Calculated properties

DFT-PBE predicts that monoclinic TlBiTeSe in No. 12 has a volume of the conventional unit cell (16 atoms) of 532.5 Å³ and a volume per atom of 33.28 Å³.
SevenNet-l3i5+D3(BJ) (machine-learned potential) predicts that rhombohedral BiSbSe3 in No. 160 has a volume of the unit cell (hexagonal axes) of 405.2 Å³, a number of formula units Z of 3 and a volume per atom of 27.01 Å³.
GAM predicts that tetragonal CaVNO2 in No. 140 has a volume of the unit cell of 222.3 Å³, a number of atoms in the cell of 20 and a volume per atom of 11.12 Å³.
r²SCAN+rVV10 predicts that monoclinic NaCd4BiAs4 in No. 10 has a volume of the unit cell of 242.8 Å³ and a number of formula units Z of 1.
DFT-r2SCAN gives tetragonal Al2GeS in No. 122 a unit cell volume (Z = 4) of 349.1 Å³.
revTPSS gives hexagonal NbN in No. 186 a volume of the unit cell (4 atoms) of 53.15 Å³.
r²SCAN+rVV10 predicts that tetragonal La2O2Te in No. 139 has a unit cell volume (10 atoms) of 221.2 Å³.
PET-OMAD-S (machine-learned potential) gives monoclinic BeZnS2 in No. 8 a cell volume V of 264.4 Å³ and a number of formula units Z of 4.
DFT (LDA) predicts that monoclinic ZnAsS3 in No. 12 has a unit-cell volume of 391.2 Å³ and a number of formula units Z of 4.
DFT-r2SCAN gives orthorhombic Nb2V3Ru in No. 65 a volume of the conventional unit cell of 177.5 Å³ and a number of atoms in the cell of 12.
PET-OMAD-S (machine-learned potential) predicts that orthorhombic Cd3GeS3Te in No. 38 has a cell volume V of 403.7 Å³ and a number of formula units Z of 2.
DFT-HSE06 predicts that Al4NP2As in R3m has a unit-cell volume (hexagonal axes, Z = 3) of 439.9 Å³.
DFT-PBEsol gives trigonal PbHgSeTe in No. 156 a unit cell volume of 143.5 Å³ and a number of atoms in the cell of 4.
PET-MAD-S 1.6 (machine-learned potential) predicts that orthorhombic TiNb5Ge2 in No. 38 has a unit cell volume of 271.3 Å³ and a number of formula units Z of 2.
MS2 gives rhombohedral B2NP in No. 160 a cell volume (hexagonal axes) of 104.9 Å³ and a number of atoms in the cell of 12.
r²SCAN+D3(BJ) predicts that P2TeSe8 in C2/m (remark: doubtful: it relaxed to a cell whose proportions differ from the given one's by over 8%) has a cell volume V of 643.9 Å³ and a number of formula units Z of 2.
MACE-MPA-0 (machine-learned potential) predicts that cubic ThPdSn in No. 216 has a unit cell volume (Z = 4) of 316.2 Å³.
DFT-PBEsol predicts that rhombohedral In3Al2As4Sb in No. 160 has a unit cell volume (hexagonal axes, 30 atoms) of 820.5 Å³.
DFT-r2SCAN gives orthorhombic LaBiO2Se in No. 63 a conventional cell volume (Z = 4) of 389.8 Å³.
DFT-r2SCAN predicts that HfZr in P-6m2 has a cell volume V of 135.0 Å³ and a number of atoms in the cell of 6.
PBE+U predicts that orthorhombic KGeVO4 in No. 33 has a cell volume V (Z = 4) of 472.1 Å³ and a volume per atom of 16.86 Å³.
DFT-PBEsol gives YbNi4Au in F-43m (remark: doubtful) a unit cell volume (24 atoms) of 319.9 Å³.
DFT-PBEsol predicts that VCoGe in Pnma has a cell volume of 149.2 Å³ and a number of formula units Z of 4.
DFT-r2SCAN gives MnCoPd2Ni8 in P-1 a unit cell volume of 139.8 Å³ and a number of formula units Z of 1.
DFT-PBEsol predicts that W2Ir3RhAl2 in I4mm has a volume of the conventional unit cell (16 atoms) of 223.5 Å³ and a volume per atom of 13.97 Å³.
DFT-r2SCAN gives orthorhombic K2HfS3 in No. 36 a volume of the conventional unit cell (24 atoms) of 691.0 Å³.
DFT-PBEsol predicts that orthorhombic Ba3Ge4 in No. 71 has a conventional cell volume of 412.1 Å³, a number of formula units Z of 2 and a volume per atom of 29.43 Å³.
DFT-r2SCAN gives Ga6NP3Sb2 in P3m1 a unit cell volume (12 atoms) of 256.9 Å³.
r²SCAN+rVV10 predicts that triclinic Au2SiS3 in No. 2 has a unit cell volume (12 atoms) of 297.5 Å³.
DFT-HSE06 gives tetragonal GeAs a unit cell volume (4 atoms) of 80.76 Å³ and a volume per atom of 20.19 Å³.
DFT-r2SCAN gives trigonal Na2LiRhH6 in No. 164 a unit cell volume (Z = 1) of 115.2 Å³.
DFT-r2SCAN predicts that orthorhombic YHfNi2Al4 in No. 38 has a conventional cell volume (16 atoms) of 261.5 Å³.